First-principles data

Q: What does DFT-LDA give for monoclinic ZrCl<sub>4</sub> (P2/c)?
A: The unit cell volume (Z = 2) is 251.9 Å³ and the volume per atom is 25.19 Å³.

Task: estimate the HSE06 hybrid DFT result for rhombohedral BiAg<sub>3</sub>Rb<sub>2</sub>KSb (R3m).
Answer: unit cell volume (hexagonal axes) 840.4 Å³ and number of formula units Z 3

Q: What does r2SCAN meta-GGA give for cubic Cd<sub>11</sub>Pr (Pm-3m)?
A: The unit cell volume (Z = 3) is 814.3 Å³ and the volume per atom is 22.62 Å³.

Task: estimate the r2SCAN+rVV10 result for KRb2H3 (Immm, orthorhombic).
Answer: unit cell volume 299.0 Å³ and number of atoms in the cell 12

Task: estimate the r2SCAN+rVV10 result for MgSbTe (P-3m1).
Answer: unit cell volume (6 atoms) 204.2 Å³

Q: What does DFT (PBEsol) give for L12 Pd<sub>3</sub>Y?
A: The unit cell volume is 66.80 Å³ and the number of atoms in the cell is 4.

Q: What does r2SCAN meta-GGA give for triclinic TlAgN<sub>2</sub>O<sub>4</sub> (P1)?
A: The unit cell volume is 136.1 Å³ and the number of atoms in the cell is 8.

Q: What does PET-OMat-S (machine-learned potential) give for monoclinic Hf<sub>5</sub>LaN<sub>4</sub> (C2/m)?
A: The unit cell volume (Z = 2) is 308.1 Å³.

Q: What does EAM (force field) give for orthorhombic Ag<sub>3</sub>PdNi<sub>4</sub> (Fmmm)?
A: The unit cell volume is 453.6 Å³ and the number of formula units Z is 4.

Task: estimate the DFT (PBEsol) result for monoclinic PdNiSr<sub>2</sub>Se<sub>4</sub> (C2/m).
Answer: unit cell volume 389.8 Å³, number of formula units Z 2 and volume per atom 24.36 Å³

Task: estimate the r2SCAN meta-GGA result for Er2LuC2 (R-3m).
Answer: unit cell volume (hexagonal axes) 298.9 Å³, number of formula units Z 3 and volume per atom 19.93 Å³

Q: What does r2SCAN meta-GGA give for monoclinic BeMnTe<sub>2</sub> (Cm) (remark: not the ground state)?
A: The unit cell volume (Z = 6) is 648.9 Å³ and the volume per atom is 27.04 Å³.

Q: What does HSE06 hybrid DFT give for monoclinic AuAgPt<sub>8</sub> (P2/m)?
A: The unit cell volume is 155.3 Å³ and the number of formula units Z is 1.

Task: estimate the r2SCAN+rVV10 result for PdCrSe3 (P-3).
Answer: unit cell volume 603.3 Å³ and number of formula units Z 6

Q: What does PET-MAD-S 1.6 (machine-learned potential) give for orthorhombic NbTa<sub>3</sub>O<sub>10</sub> (Pmm2)?
A: The unit cell volume is 174.0 Å³, the number of formula units Z is 1 and the volume per atom is 12.43 Å³.

Q: What does vdW-DF-cx give for CuI (Pmm2)?
A: The unit cell volume is 208.3 Å³ and the number of formula units Z is 4.